First-principles data

| crystal | space group | theory | result |
|---|---|---|---|
| Rb8SnO6 | P63cm | r2SCAN+rVV10 | nearest neighbours (Sn–O) 1.97 Å; nearest neighbours (Rb–O) 2.75 Å |
| K2Ni2USe4 | P-1 | DFT (r2SCAN) | nearest neighbours (Ni–Se) 2.43 Å; nearest neighbours (U–Se) 2.83 Å; nearest neighbours (K–Se) 3.25 Å |